Simulation summary

Formula  Space group  Method  Result
GaAg2Te3  Imm2  r²SCAN+rVV10  unit cell volume (Z = 2) 360.7 Å³
La2S2Se  R-3m  rev-vdW-DF2  cell volume (hexagonal axes, Z = 3) 455.8 Å³
LuTmS2Br2  Pmm2  r²SCAN+rVV10  unit cell volume 166.3 Å³; number of atoms in the cell 6
ordered Al0.25Ga0.75N  Pm  DFT (PBE)  unit cell volume (8 atoms) 91.81 Å³; volume per atom 11.48 Å³
Al2CuS3Br  Cm  r2SCAN meta-GGA  conventional cell volume (Z = 2) 300.4 Å³
FePTe  P21/c  DFT (PBEsol)  volume of the unit cell (Z = 4) 192.9 Å³
MnSc2CrO6  P21/c  r2SCAN meta-GGA  volume of the unit cell 204.6 Å³; number of atoms in the cell 20
YbCoH3  Pm-3m  r2SCAN meta-GGA  cell volume V (Z = 1) 43.10 Å³
Li  Fm-3m  PW91  cell volume (4 atoms) 81.37 Å³
Cu3Si  P6_3/mmc  r2SCAN meta-GGA  conventional cell volume 93.22 Å³; number of formula units Z 2
CoCu4O5  C2/c  r²SCAN+U  cell volume (40 atoms) 434.4 Å³
Al4La  I4/mmm  DFT-LDA  unit cell volume (10 atoms) 202.9 Å³